DFT results

formula	functional	remark	mass density [g/cm³]	Young's modulus E [GPa]	mean coordination of the cations	mean bond length ⟨d⟩ [Å]	energy of formation ΔEf [eV atom⁻¹]
Si-Mg-Al-O glass (cation ratio Si:Mg:Al = 69:21:10)	r2SCAN+rVV10	a learned potential made the glass	2.487	78.290	4.132	1.731	-2.988